Computed values

With AM05, we obtain for L12 NbRh3 an effective isotropic shear modulus μ of 169 GPa, an aggregate Young's modulus of 422 GPa, an isotropic Poisson's ratio of 0.252, a C11 of 450 GPa, a C12 of 201 GPa and a C13 of 201 GPa.
Calculations on YCrO4 [I41/amd] with RPBE yield an effective isotropic shear modulus μ of 42.7 GPa, an aggregate Young's modulus of 114 GPa, an isotropic Poisson's ratio of 0.329, a C11 of 177 GPa, a C12 of 47.1 GPa and a C13 of 78.3 GPa.
Calculations on orthorhombic cadmium antimonide [Pbca, orthorhombic] with r2SCAN+D3 yield an effective isotropic shear modulus μ of 22.1 GPa, an aggregate Young's modulus of 57.8 GPa, an isotropic Poisson's ratio of 0.304, a C11 of 73.6 GPa, a C12 of 36.9 GPa and a C13 of 31.8 GPa.
Experimentally, Bi12GeO20 (I23) has a shear modulus of 32 GPa, a Young's modulus of 82 GPa, a Poisson's ratio of 0.28, a C11 of 128 GPa (single crystal, 300 K) and a C12 of 29.42 GPa (single crystal). With BLYP, we obtain for sillenite Bi12GeO20 an effective isotropic shear modulus μ of 19.8 GPa, an aggregate Young's modulus of 51.2 GPa, an isotropic Poisson's ratio of 0.290, a C11 of 83.4 GPa, a C12 of 19.1 GPa and a C13 of 19.1 GPa.